DFT results

Formula	Space group	Theory	Average volume per atom [Å3/atom]
RuNiCa	Imma	DFT (r2SCAN)	16.5